Computed values

According to r²SCAN, the (120) orthorhombic TaZrPbTlO₆ surface (Pmn2₁) has a surface energy of 0.87 J/m2. At the r2SCAN+U level, the (100) surface of NaDyTi2O6 (Pmn21) shows a surface energy of 1.32 J/m2. At the r²SCAN level, the (112̄0) rhombohedral AlCoMo₄Ti₂ surface (R3̄m) shows a surface energy of 2.48 J/m2. At the r2SCAN+rVV10 level, the (110) orthorhombic Hg₂PoSe surface (Pmmn) shows a surface energy of 0.04 J/m2. At the HSE level, the (100) orthorhombic ZrSbSe surface (Immm) (thickness t = 3.8 Å) (remark: doubtful: it includes the strain energy of another functional's geometry) shows a surface energy of 0.86 J/m2. At the r²SCAN level, the (2̄21) triclinic BeMg₁₁Si₁₂SbAs₂₃ surface (P1) shows a surface energy of 0.73 J/m2. According to GGA-PBEsol, the (100) monoclinic Hf₃ScCaN₅ surface (C2/m) has a surface energy of 1.06 J/m2. According to r²SCAN, the (001) surface of Ba3Al3N5 (C2/c) (remark: may be polar) has a surface energy of 0.76 J/m2. At the r²SCAN level, the (110) surface of V5Fe10Ga4Ge (I4/m) shows a surface energy of 2.33 J/m2. According to r²SCAN, the (111̄) monoclinic TaTiB₂ surface (P2₁/m) has a surface energy of 3.49 J/m2. According to r2SCAN+rVV10, the (011̄5) rhombohedral Nb₂Sr₃O₈ surface (R3̄) has a surface energy of 0.79 J/m2. At the r²SCAN level, the (011̄2) rhombohedral Pd₂Ni₃ surface (R3̄m) (terminated by a half layer of Ni over Ni and Pd) shows a surface energy of 1.73 J/m2. At the r2SCAN+rVV10 level, the (110) surface plane of orthorhombic tritantalum pentanitride (Ta₃N₅) (Cmcm) shows a surface energy of 1.46 J/m2. At the r2SCAN+rVV10 level, the (10-10) surface of La3IrNi2Sn3 (P-62m) (19.2 Å film) shows a surface energy of 1.34 J/m2. According to r²SCAN, the (110) orthorhombic MoMnN₂ surface (Pbcm) has a surface energy of 2.33 J/m2. According to r2SCAN+rVV10, the (112̄1) trigonal ordered Mg₀.₈Cd₀.₂Te surface (P3m1) has a surface energy of 0.47 J/m2.